Within r2SCAN meta-GGA, tetragonal La2Au3Zn4Sn (space group P-4m2) is found to have a L* of 80, a redness (a*) of 0.00, a CIE 1976 b* coordinate of 6 and a chroma C* of 6. Within r2SCAN+U, Cu6AmO8Cl (space group Fm-3m) is found to have an average Bader volume per Cu atom of 10.8 Å^3, an average Bader volume per Am atom of 14.4 Å^3, an average Bader volume per Cl atom of 29.7 Å^3 and an average Bader volume per O atom of 11.2 Å^3. Within r2SCAN meta-GGA, tetragonal BaMg2AgGe (space group I4mm) is found to have an absorption cross section per unit volume of a small sphere in water from 400 to 700 nm of 17 μm²/μm³ and an absorption cross section per unit volume of a small sphere in water from 700 to 1350 nm of 6.1 μm²/μm³. The (001) surface of Na4UO5 (space group I4/m) (4.6 Å film) was studied in TASK, where its theoretical E_g (direct) equals 2.771 eV. Within SevenNet-0 (machine-learned potential), rhombohedral Sc4RuNi2Zn (space group R-3m) is found to have a Voigt–Reuss–Hill shear modulus of 18.00 GPa, a Young's modulus (Voigt–Reuss–Hill average) of 50.52 GPa, a C11 of 115.1 GPa, a C12 of 82.79 GPa, a C13 of 73.62 GPa and a C33 of 101.1 GPa. monoclinic Ni2Pt3O8 (space group C2/m) was studied in r2SCAN+U, where its conduction-band density-of-states effective mass equals 3.7 m_0, its electron effective density of states (Nc) at 300 K equals 1.8e+20 cm⁻³, its energy difference from the first conduction band to the next with the same spin equals 0.46 eV, its hole effective mass equals 1.8 m_0, its DOS effective mass m*_DOS (holes) equals 2.0 m_0 and its effective valence band density of states (300 K) equals 7e+19 cm⁻³. Within r2SCAN meta-GGA, orthorhombic CaZr4N6 (space group Cmcm) is found to have an effective mass of electrons of 0.87 m_0. Within TASK, marcasite-type RuP2 (space group Pnnm) (on the r2SCAN structure) is found to have a theoretical minimum direct band gap of 1.20 eV. Within r2SCAN+rVV10, monoclinic Ba4TeSeI2 (space group P2/m) is found to have an electronic density of states N(E_F) with SO coupling of 0.46 per eV per atom. InAlN2 (space group Pna21) was studied in G0W0 from r2SCAN (with r2SCAN's spin-orbit coupling added), where its theoretical direct QP gap (G₀W₀+SOC) equals 3.07 eV and its theoretical offset of the smallest direct gap above the band gap in G0W0 with SOC equals 0.00 eV. triclinic C12H38CuN16O12 (space group P-1) was studied in r2SCAN+rVV10, where its magnetization M equals 0.01 Bohr magnetons per atom. Within r2SCAN meta-GGA, hexagonal Ca2Pd7Al12 (space group P-6) is found to have a PDOS(E_F) of calcium 3d orbitals per eV per atom of Ca of 0.36, a PDOS(E_F) of palladium 4d orbitals per eV per atom of Pd of 0.16 and a PDOS(E_F) of aluminum 3p orbitals per eV per atom of Al of 0.36. Within r2SCAN meta-GGA, trigonal TiSnGeO6 (space group P-31c) (600 K) is found to have a median mean free path Λ of thermal energy carriers of 32 nm, a κ-weighted median phonon speed of 4.1 km/s and a median lifetime of the phonons responsible for heat conduction of 6.1 ps. Within r2SCAN meta-GGA, Ta3VC4 (space group Pm-3m) is found to have a formation energy from the elements of -0.65 eV per atom. a film of tetragonal yttrium disilicide (001) on PdCoO2(01-15) was studied in r2SCAN+rVV10, where its interface separation energy equals 3.29 J/m^2, its shortest distance across the interface equals 1.70 Å and its contact potential difference (CPD) equals 0.262 eV. orthorhombic YMo2SiC (space group Cmcm) was studied in r2SCAN meta-GGA, where its unscreened plasma energy of the conduction electrons equals 3.23 eV, its smallest principal Drude plasma energy ħω_p equals 1.84 eV, its lowest plasmon energy ħω_pl equals 17.60 eV, its opaque-surface solar absorptance α_sol equals 44 %, its VLT (10 nm film) equals 26 % and its energy width ΔE of the hyperbolic window equals 0.05 eV.